At the r²SCAN+SOC level, p-type carriers in Ti₂GeO₆ (P4₂/mnm) shows a maximum S²σ/τ at room temperature of 5.7 ×10¹⁰ W/(m K² s), a maximum S²σ/τ at 600 K of 15 ×10¹⁰ W/(m K² s) and a maximum S²σ/τ at 900 K of 26 ×10¹⁰ W/(m K² s).
According to r2SCAN, ordered ScGa₁.₅Al₁.₅ (Pmmm) has a bulk modulus of 90 GPa.
According to r2SCAN, Ni3Be2Si2 (R-3m) has a calculated density of 5.68 g/cc, a formation energy ΔEcp relative to the most competing phases of 14 meV atom⁻¹, an E_coh of 4.87 eV per atom and a N(EF) of 0.28 per eV per atom.
At the r²SCAN+rVV10 level, Fd3̄m MgAl₂O₄ (100) deposited on Fm3̄m NiO (100) shows a closest atomic contact across the interface of 1.88 Å.
At the r²SCAN+rVV10 level, Ga₄NdNaSe₈ (Fddd) (remark: 4f levels left out) shows an E above hull of 1 meV atom⁻¹ and a calculated density of 5.09 g/cc.
According to r2SCAN, Ga₂Rh₄ScY (P4/mmm) has an electron occupation of the 4s subshell per gallium atom of 1.2, an occupied Ga 4s band centre relative to EF of -7.23 eV, an electron occupation of the 4p subshell per gallium atom of 2.2 and an occupied Ga 4p band centre relative to EF of -3.60 eV.
According to r²SCAN+rVV10 with HSE06 band edges, Cmcm BaPdS₂ (010) on a Pnma Ca₃AsN (110) substrate has a ΔEv (BaPdS₂ relative to Ca₃AsN) of -0.982 eV and a ΔEc (BaPdS₂ relative to Ca₃AsN) of -1.41 eV.
According to r2SCAN, Y3Ga2Sn3 (Cmcm) has an absorption cross section per particle volume (C_abs/V) for a small sphere immersed in water, 400 to 700 nm of 12 μm²/μm³ and an absorption cross section per particle volume (C_abs/V) for a small sphere immersed in water, 700 to 1350 nm of 4.0 μm²/μm³.
At the r2SCAN level, Ga₂InAg₆ (P1̄) shows a density of states at the Fermi level of 0.22 per eV per atom.
According to r²SCAN+U, CeP₅O₁₄ (Pmna) has a magnetic moment at the Ce site of 0.95 μ_B.
At the r²SCAN+rVV10 level, NpLa₃K₄S₈ (R3̄m) shows an electron effective mass m* of 0.67 m_e.
According to r2SCAN, SnFeW (F4̄3m) has a shear elastic modulus of 84.5 GPa, a Young's modulus of elasticity of 223 GPa, a Poisson coefficient of 0.32, a calculated density of 11.9 g/cc, a bulk modulus B of 203 GPa and an elastic anisotropy (universal index) of 0.46.
In experiments on GaMnCo2 (Fm-3m), the ordered moment is 3 μB (L21, for Mn). At the r2SCAN level, Heusler GaMnCo₂ shows an elastic stiffness c12 of 150.4 GPa, an elastic stiffness c44 of 155.6 GPa, a maximum spin magnetic moment on a single atom of 3.034 μ_B, a Hill-averaged Poisson ratio of 0.270, a polycrystalline P-wave velocity of 6.024 km s⁻¹ and a polycrystalline shear wave velocity of 3.381 km s⁻¹.
At the HSE03 level, BaNiPb2 (Cmcm) shows an average volume per atom of 28.3 Å3/atom.
According to r²SCAN+rVV10, FeDy₆Sb₂ (P6̄2m) (remark: 4f levels left out) has a calculated electronic band gap Eg with SOC included of 0.00 eV.
According to r²SCAN+rVV10, La₄CaS₅ (I4/m) has a bulk modulus of 82 GPa.
At the r²SCAN+U shifted to the HSE06 gap level, FeMg₂O₄ (Cmmm) shows an index of refraction for a-polarized light (589 nm) of 2.05, a real part of the refractive index for E ∥ b at 589 nm of 2.15 and a refractive index n in the crystallographic c direction at λ = 589 nm of 2.41.
At the r²SCAN with HSE06 band edges level, F incorporated on the O sublattice (F_{O}) in thoreaulite (Ta₂SnO₆) (Wyckoff position 8f (0.07, 0.08, 0.59)) (remark: further charges may be stable) shows a zero-phonon line for hole capture in charge state 0 of 2.60 eV, a Franck–Condon relaxation energy on hole trapping by the 0 charge state of 0.67 eV, an average phonon energy ⟨ħω⟩ for hole trapping at a defect of charge 0 of 83 meV, a lower limit of the Huang-Rhys parameter for hole capture at q = 0 of 8.0, a classical NMP hole-capture barrier (initial charge state 0) of 1.40 eV and a vertical emission energy for radiative hole capture by the 0 state of 1.93 eV.
According to r2SCAN, Mo₂EuTlO₈ (P4/nnc) has a shear elastic modulus of 29.8 GPa, a Young's modulus of elasticity of 75.1 GPa, a Poisson coefficient of 0.26, a calculated density of 6.04 g/cc, a bulk modulus B of 50.7 GPa and an elastic anisotropy (universal index) of 0.33.
According to r2SCAN, In2V2O7 (Fd-3m) has an average volume per atom of 10.8 Å3/atom.
At the r²SCAN+rVV10 level, BaTl₂GeBr₆ (P2₁/c) shows an average Bader volume per Tl atom of 31.7 Å³, an average Bader volume per Ba atom of 27.8 Å³, an average Bader volume per Ge atom of 17.5 Å³ and an average Bader volume per Br atom of 38.8 Å³.
At the r2SCAN level, the TaC/ZnO (101̄0) metal-semiconductor junction shows an interface energy per unit area of -0.21 J m-2.
According to r2SCAN, Sc8RhPt2 (C2/m) has an Im ε_inter at ħω = 0.5 eV of 43, an Im ε_inter at ħω = 0.75 eV of 36, an Im ε_inter at ħω = 1 eV of 30, an Im ε_inter at ħω = 1.25 eV of 23, an Im ε_inter at ħω = 1.5 eV of 22 and an Im ε_inter at ħω = 2 eV of 16.
At the r²SCAN+rVV10 level, RbLaSiTe4 (P21/m) shows a b-axis electron effective mass of 0.31 m_e, an effective electron mass at 10° to the a direction of 0.64 m_e and an electron effective mass at 10° from the normal to the ab plane of 1.8 m_e.